Calculated properties

According to r²SCAN, Ca₃PbS₄ (P4/mmm) has a cell volume V of 193.0 Å³, a number of atoms in the cell of 8 and a volume per atom of 24.13 Å³.
At the GGA-PBEsol level, Sn₄PbS₂Se₃ (Imm2) shows a unit cell volume of 512.6 Å³ and a number of atoms in the cell of 20.